r²SCAN+SOC gives Zr4PtGe (I422) a unit cell volume of 242.0 Å³ and a number of formula units Z of 2.